DFT results

r2SCAN+rVV10 gives MgSe2O6F2 (space group P-3) a second-order elastic constant C15 of -1.8 GPa.
r2SCAN predicts that MnNi4Sn (space group C2/m) has a second-order elastic constant C44 of 104 GPa, a second-order elastic constant C55 of 62.9 GPa, a second-order elastic constant C66 of 105 GPa, a second-order elastic constant C15 of 29.2 GPa, a second-order elastic constant C25 of -1.1 GPa and a second-order elastic constant C35 of -16.0 GPa.
r2SCAN+U gives Ba2FeHfO6 (space group Fm-3m) a second-order elastic constant C11 of 212 GPa, a second-order elastic constant C12 of 123 GPa and a second-order elastic constant C44 of 104 GPa.
r2SCAN predicts that BaLaAl4 (space group F-43m) has a second-order elastic constant C11 of 112 GPa, a second-order elastic constant C12 of 28.4 GPa and a second-order elastic constant C44 of 38.7 GPa.
r2SCAN predicts that Sr2Ag3Au (space group Cm) has a second-order elastic constant C44 of 21.2 GPa, a second-order elastic constant C55 of 22.5 GPa, a second-order elastic constant C66 of 20.2 GPa, a second-order elastic constant C15 of 5.9 GPa, a second-order elastic constant C25 of 13.3 GPa and a second-order elastic constant C35 of 2.5 GPa.
r2SCAN predicts that InSnF6 (space group Fm-3m) has a second-order elastic constant C11 of 220 GPa, a second-order elastic constant C12 of 20.5 GPa and a second-order elastic constant C44 of 11.6 GPa.
r2SCAN predicts that SrCa2Sn9 (space group P4/mmm) has a second-order elastic constant C11 of 77.0 GPa, a second-order elastic constant C12 of 33.1 GPa, a second-order elastic constant C13 of 33.2 GPa, a second-order elastic constant C33 of 77.6 GPa, a second-order elastic constant C44 of 28.8 GPa and a second-order elastic constant C66 of 28.9 GPa.
r2SCAN+U gives PbCo2(HPO3)3 (space group Cm) a second-order elastic constant C11 of 195 GPa, a second-order elastic constant C12 of 80.0 GPa, a second-order elastic constant C13 of 43.2 GPa, a second-order elastic constant C22 of 196 GPa, a second-order elastic constant C23 of 41.6 GPa and a second-order elastic constant C33 of 79.4 GPa.
r2SCAN gives Y2Au2Sn (space group P42/mnm) a second-order elastic constant C11 of 129 GPa, a second-order elastic constant C12 of 78.3 GPa, a second-order elastic constant C13 of 64.2 GPa, a second-order elastic constant C33 of 108 GPa, a second-order elastic constant C44 of 46.3 GPa and a second-order elastic constant C66 of 43.1 GPa.
r2SCAN+rVV10 predicts that VTeSe4 (space group C2/m) has a second-order elastic constant C11 of 32.4 GPa, a second-order elastic constant C12 of 11.0 GPa, a second-order elastic constant C13 of 17.8 GPa, a second-order elastic constant C22 of 103 GPa, a second-order elastic constant C23 of 28.0 GPa and a second-order elastic constant C33 of 119 GPa.
r2SCAN+rVV10 predicts that LaInBi2 (space group P4/mmm) has a second-order elastic constant C11 of 69.5 GPa, a second-order elastic constant C12 of 46.8 GPa, a second-order elastic constant C13 of 47.5 GPa, a second-order elastic constant C33 of 76.5 GPa, a second-order elastic constant C44 of 29.2 GPa and a second-order elastic constant C66 of 11.2 GPa.
r2SCAN+rVV10 gives Bi4MnTe7 (space group C2/m) a second-order elastic constant C11 of 51.8 GPa, a second-order elastic constant C12 of 26.0 GPa, a second-order elastic constant C13 of 18.6 GPa, a second-order elastic constant C22 of 66.8 GPa, a second-order elastic constant C23 of 16.0 GPa and a second-order elastic constant C33 of 53.2 GPa.
r2SCAN predicts that BaInGa3 (space group I4mm) has a second-order elastic constant C11 of 69.1 GPa, a second-order elastic constant C12 of 38.6 GPa, a second-order elastic constant C13 of 35.3 GPa, a second-order elastic constant C33 of 82.5 GPa, a second-order elastic constant C44 of 33.9 GPa and a second-order elastic constant C66 of 31.7 GPa.
r2SCAN gives V5B2P (space group I4/mcm) a second-order elastic constant C11 of 547 GPa, a second-order elastic constant C12 of 108 GPa, a second-order elastic constant C13 of 126 GPa, a second-order elastic constant C33 of 480 GPa, a second-order elastic constant C44 of 218 GPa and a second-order elastic constant C66 of 188 GPa.
r2SCAN predicts that W2Rh3Ir3 (space group Amm2) has a second-order elastic constant C44 of 192 GPa, a second-order elastic constant C55 of 154 GPa and a second-order elastic constant C66 of 158 GPa.
r2SCAN+rVV10 predicts that C9H10AsNO4 (space group P-1) has a second-order elastic constant C24 of 6.5 GPa, a second-order elastic constant C25 of 0.0 GPa, a second-order elastic constant C26 of 3.0 GPa, a second-order elastic constant C34 of 7.5 GPa, a second-order elastic constant C35 of -1.4 GPa and a second-order elastic constant C36 of -1.3 GPa.